Computed values

| Formula | Symmetry | Theory | Volume of the conventional unit cell [Å³] | Number of formula units Z | Volume per atom [Å³] |
|---|---|---|---|---|---|
| orthorhombic SnGeS₃Se | #46 | PBE | 564.5 | 4 | 23.52 |